{"compound": "MgPd8Sn2", "space_group": "Immm", "method": "DFT (r2SCAN)", "lightness (L*)": 82, "a*": -1, "CIELAB b*": 3, "chroma (C*_ab)": 3}
{"compound": "tetragonal GaCrIr₂", "space_group": "P4/mmm", "method": "DFT (r2SCAN)", "lightness (L*)": 78, "a*": 3, "CIELAB b*": -3, "chroma (C*_ab)": 4}